Simulation summary

| compound | space group | theory | result |
|---|---|---|---|
| Sc2O3 | R-3c | rigid-ion Morse (force field) | volume of the conventional unit cell (hexagonal axes, 30 atoms) 352.3 Å³ |
| CaMgAg6 | P4/mmm | r²SCAN | unit cell volume (Z = 1) 151.4 Å³ |
| AgCuIn2 | Pmm2 | PET-MAD-S 1.6 (machine-learned potential) | volume of the conventional unit cell 76.30 Å³; number of formula units Z 1 |
| Sr2HfTiO6 | P4/mcc | PBE | unit cell volume 263.4 Å³; number of formula units Z 2 |
| SrCoGe2O6 | C2/m | r²SCAN+U | volume of the conventional unit cell (20 atoms) 259.8 Å³ |
| LaAc3Ni2Pd2 | Pmm2 | PBEsol | unit cell volume 200.3 Å³; number of atoms in the cell 8 |
| Mg4In3Cd | P4/mmm | MS1 | cell volume (Z = 1) 178.0 Å³; volume per atom 22.25 Å³ |
| RbVOF3 | Pbam | r²SCAN+U | volume of the conventional unit cell 385.0 Å³; number of atoms in the cell 24; volume per atom 16.04 Å³ |